First-principles data

KBH4 (P42/nmc) | DFT-r2SCAN | conventional cell volume: 144.1 Å³ | number of formula units Z: 2 | volume per atom: 12.01 Å³